Computed values

Q: What does vdW-DF-cx give for tetragonal BaC2 in I4/mmm?
A: The unit cell volume (Z = 2) is 134.2 Å³.